DFT results

a rhombohedral Ni$_3$Se$_2$ (10$\bar{1}$1) contact on cubic ZnS (110) was studied in r2SCAN+rVV10 with HSE06 band edges (remark: this method failed a lab check: a barrier's change between two metals on one substrate), where its n-type barrier height equals 1.40 eV and its p-type barrier height equals 2.00 eV.